Formula	Space group	Theory	Elastic stiffness constant C44 [GPa]	Polycrystalline Poisson's ratio ν (Hill average)	Longitudinal sound velocity vl (polycrystalline) [km/s]	Polycrystalline transverse sound velocity [km/s]	Debye temperature from elastic constants [K]
MgAs2O6	P-31m	PET-OMAD-S (machine-learned potential)	58.85	0.254	7.127	4.093	622.8